Calculated properties

Q: What does r²SCAN give for cubic Mo3Rh5Ti8 (Pm-3m)?
A: The Fermi-level density of states normalized to its average on the emptier side is 0.29 and the mean DOS on the emptier side of the Fermi level is 0.95 per eV per atom.

Task: estimate the r²SCAN result for trigonal BiLa2Pd2Sb (P3m1).
Answer: Fermi-level density of states normalized to its average on the emptier side 0.20 and mean DOS on the emptier side of the Fermi level 0.42 per eV per atom